With r²SCAN, we obtain for Mg2Pt3CuSi4 (space group P-4m2) an unscreened free-carrier plasma energy ħω_p of 5.70 eV, a lowest unscreened intraband plasma energy over electric-field directions of 5.47 eV, a ħω of the lowest plasmon of 18.81 eV, a −ε′/ε″ (633 nm) of 0.98, a total solar absorptance of an opaque surface of 31 % and a visible light transmittance of a 10 nm film of 39 %. Calculations on MoIr2 (space group P6/mmm) (with the lattice vectors of MoNi2) with TPSS yield a calculated E_gap of 0.00 eV. With r2SCAN shifted to the HSE06 gap, we obtain for PdSe2 (space group C2/c) a 589 nm refractive index for polarization 7° off the c-axis of 4.31, a n (E ∥ b, λ = 589 nm) of 5.38 and a refractive index (589 nm, nearly ⊥ bc plane) of 5.78. Calculations on TaCoRhIr (space group Pmmm) with r²SCAN yield a C44 of 208 GPa, a C55 of 175 GPa and a C66 of 182 GPa. Calculations on holes in Cd2BeO3 (space group Cmc21) with r2SCAN with spin–orbit coupling (remark: The undoped crystal's own electrons and holes change the coefficient by 10 μV/K or more up to 10¹⁸ per cm³ at 900 K, and the second set's often at heavier doping and lower temperature too. Those values hang on the gap, and on giving electrons and holes the same relaxation time. r2SCAN usually makes a gap too narrow. HSE06 gives these bands a gap of 2.15 eV) yield a Seebeck coefficient S at T = 900 K and doping concentration 1e+18 cm⁻³ of 747 uV/K, a Seebeck coefficient S at T = 900 K and doping concentration 1e+19 cm⁻³ of 604 uV/K, a Seebeck coefficient S at T = 900 K and doping concentration 1e+20 cm⁻³ of 407 uV/K and a Seebeck coefficient S at T = 900 K and doping concentration 1e+21 cm⁻³ of 211 uV/K. Calculations on BaCu3In (space group I4mm) with r²SCAN yield a lowest optical-branch frequency at the BZ center (negative for an imaginary mode) of -26.14 1/cm. With r²SCAN, we obtain for Ba2Pt3AuSn4 (space group P-4m2) an interband imaginary permittivity ε″ at 0.5 eV of 47, an interband imaginary permittivity ε″ at 0.75 eV of 44, an interband imaginary permittivity ε″ at 1 eV of 32, an interband imaginary permittivity ε″ at 1.25 eV of 25, an interband imaginary permittivity ε″ at 1.5 eV of 24 and an interband imaginary permittivity ε″ at 2 eV of 15. Calculations on electrons as charge carriers in 3C-SiC (space group F-43m) with HSE06 with spin–orbit coupling yield a Seebeck coefficient S at T = 300 K and doping concentration 1e+18 cm⁻³ of -439 uV/K, a Seebeck coefficient S at T = 300 K and doping concentration 1e+19 cm⁻³ of -246 uV/K and a Seebeck coefficient S at T = 300 K and doping concentration 1e+20 cm⁻³ of -87 uV/K. Calculations on K3Lu(PO4)2 (space group P21/m) (at 300 K) with r²SCAN yield a wavenumber below which modes carry 50% of the heat in a polycrystal with 100 nm grains of 48 1/cm and a wavenumber below which modes carry 90% of the heat in a polycrystal with 100 nm grains of 258 1/cm. Calculations on C5H6BiCl4N (space group Cc) with r2SCAN+rVV10 yield a B/G of 3.48, a longitudinal sound velocity vL of 2.68 km s⁻¹, a speed of sound (transverse waves) of 1.22 km s⁻¹, a Debye sound velocity vD of 1.38 km s⁻¹, a Debye temp. of 166 K and a minimum phonon thermal conductivity of 0.47 W m-1 K-1. With PBEsol, we obtain for Sc4AlGaN2 (space group P-6m2) (on the lattice of Sc4InGaN2) a calculated E_gap of 0.00 eV. Calculations on Zr6Sb2N (space group C2/m) with r²SCAN yield a mean Bader atomic volume of zirconium of 18.5 Å^3, a mean Bader atomic volume of antimony of 29.8 Å^3 and a mean Bader atomic volume of nitrogen of 12.8 Å^3.